Calculated properties

Calculations on tetragonal AgH3K (space group I4/mmm) with r2SCAN meta-GGA yield a unit-cell volume (Z = 4) of 272.0 Å³ and a volume per atom of 13.60 Å³.